Simulation summary

r²SCAN+U predicts that cryolite-type trisodium hexafluorochromate has a vibrational free energy (50 K) of 49 meV/atom, a vibrational free energy (100 K) of 47 meV/atom, a vibrational free energy (200 K) of 35 meV/atom, a vibrational free energy (298 K) of 13 meV/atom, a vibrational free energy (600 K) of -92 meV/atom and a vibrational free energy (1000 K) of -289 meV/atom. rMS-RPBEl gives TaV5W2 [I4/mmm, tetragonal] a volume of 15 Å³/atom. r²SCAN+rVV10 with HSE06 band edges predicts that WSeS on HfSSe (remark: this method failed a lab check: barrier for holes) has a hole barrier from the lower sheet into the upper of -0.292 eV. DFT-r2SCAN gives Zr4PdHg [P4/mmm, tetragonal] a lowest optical phonon at the zone centre (negative if imaginary) of 69.16 cm⁻¹. ensemble Monte Carlo (on r²SCAN's valleys corrected by HSE06) gives Mg2GeO4 (magnesium orthogermanate) [Fd-3m, cubic] (bands: hse06, direction: fastest, kelvin: 300, field: 100, length: 50) a mean velocity of electrons over their first 50 nm at 100 kV/cm of 1.12 10⁷ cm/s and an electron mobility along the field by Monte Carlo of 290 cm²/(V s). DFT-r2SCAN predicts that ZrSi2O6 [C2/c] (remark: without LO-TO splitting) has a top optical phonon of 1110 cm-1. r²SCAN+U gives Ti3O(PO4)3 [P2_1/m, monoclinic] a density of 2.97 g/cm³. DFT-r2SCAN predicts that LaIrCN [P4/nmm, tetragonal] has a volume of 14 Å³/atom.